DFT results

PBEsol run on V (Fddd) finished: unit cell volume = 104.8 Å³, number of atoms in the cell = 8, volume per atom = 13.10 Å³
PBEsol run on NaCa3Cu2O6 (Cm) finished: unit cell volume = 289.9 Å³, number of atoms in the cell = 24